Simulation summary

Fe2O3 in Ia-3 / r²SCAN+U / energy gain of the lowest magnetic state found (collinear or noncollinear) over the trial's own order: 0.0 meV per magnetic atom / energy gain of noncollinear order at fixed geometry: 4.2 meV per magnetic atom / stabilisation energy of non-collinear magnetic order with respect to the lowest-energy collinear order: 0.0 meV per magnetic atom / energy lowering from the most stable planar or collinear to a non-coplanar spin structure: 0.0 meV per magnetic atom / ΔE = E(FM) − E(lowest order, noncollinear included): 126 meV per magnetic atom / magnetisation μ₀M with spins free to rotate: 0.00 T